First-principles data

According to r2SCAN with the RPA's correction, LaNi4Al (Cmmm) has a mean energy of a set of vacancies with the RPA's correction of 1.47 eV.